## orthorhombic Be₃MnN₄ (Pmn2₁, no. 31)
DFT-PBE results
volume of the conventional unit cell (Z = 2): 132.3 Å³

## monoclinic SnSiO₄ (P2₁, no. 4)
DFT-PBE results
unit cell volume: 180.2 Å³
number of atoms in the cell: 12

## monoclinic SrAc₂Te₄ (C2/m, no. 12)
r2SCAN+rVV10 results
volume of the unit cell (14 atoms): 610.0 Å³

## trigonal Y₂CI₂ (P3̄m1, no. 164)
HSE06+D3 results
cell volume V: 128.0 Å³
number of atoms in the cell: 5
volume per atom: 25.59 Å³